compound; symmetry; system; theory; remark; result
Nb₂HfN; No. 129; -; PBEsol; -; formation energy from the elements -0.89 eV per atom
Mo₂NdRbO₈; No. 60; Mo-on-Nd antisite (MoNd); r²SCAN with HSE06 band edges; 4f levels left out; "(3+/2+) triple donor level above the valence band 1.31 eV; (3+/2+) triple donor level below the conduction band 3.82 eV; (2+/+) double donor level above the valence band 2.08 eV; (2+/+) double donor level below the conduction band 3.05 eV; (+/0) donor level above the valence band 3.03 eV; (+/0) donor level below the conduction band 2.10 eV"
RbK2Bi; P-6m2; -; r²SCAN+rVV10; -; "mean Bader atomic volume of rubidium 36.1 Å3; mean Bader atomic volume of potassium 28.9 Å3; mean Bader atomic volume of bismuth 87.5 Å3"
Zn₃Cu₇Ca₂; No. 10; -; r²SCAN; -; "EFG Vzz (Ca) 2.67 ×10²¹ V/m²; EFG asymmetry parameter η at the Ca site 0.18; Ca quadrupolar coupling magnitude 2.64 MHz; highest ν_NQR(Ca) 0.563 MHz"
Sr₃AsI₃; No. 214; Rb at the Sr position (RbSr); r²SCAN, against HSE06's band edges; -; "acceptor level position above Ev 0.98 eV; distance of the deepest charge transition level from the closer band edge 0.98 eV; acceptor PL peak energy 1.27 eV; classical capture barrier 1.02 eV"
Mn4TiS8; R-3m; -; r²SCAN+SOC; -; "magneto-crystalline anisotropy energy density K_MCA 0.13 MJ/m³; magnetocrystalline anisotropy energy 0.039 meV per magnetic atom; anisotropy field 1.1 T; dimensionless magnetic hardness (κ) 1.39; upper bound on (BH)_max 17 kJ/m³; magnetic polarization J (spin only) 0.29 T"
Co₆WV; No. 187; -; r²SCAN; -; formation energy from the elements 0.03 eV per atom
AlGa₃Pt₂Sc₂; No. 8; -; r²SCAN; -; "absorption cross section per particle volume (C_abs/V) for a small sphere immersed in water, 400 to 700 nm 16 μm²/μm³; absorption cross section per particle volume (C_abs/V) for a small sphere immersed in water, 700 to 1350 nm 5.3 μm²/μm³"
AuCoBa₂N; No. 123; -; r²SCAN; -; bulk modulus K 61 GPa
MoMgAc₂O₆; No. 2; -; r²SCAN+U; -; magnitude of ms(Mo) with SOC 1.08 μB
Hf4Ni3Zn; P4/mmm; -; r²SCAN; -; "ρ_calc 12.21 g/cm³; average distance from each atom to its closest neighbor 2.736 Å; a 3.181 Å; c 12.85 Å; mean distance between the nickel site and the 8 closest atoms 2.740 Å"
CdRb₂Cl₂F₂; No. 139; -; r²SCAN+rVV10; -; "fluorine 2p occupation number per atom 5.8; occupied F 2p band center relative to the valence band maximum -2.07 eV"